First-principles data

With r2SCAN+rVV10 shifted to the HSE06 gap, we obtain for C12H12Ho2N2O16 (P-1) a refractive index at 589 nm in a direction 43° from the a axis of 1.60, a 589 nm refractive index along an indicatrix axis inclined at 11° to b of 1.71 and a n(589 nm) at 23° from c of 1.75.

With r2SCAN+rVV10, we obtain for KTi3Bi5 (P6/mmm) a bulk elastic modulus of 35 GPa.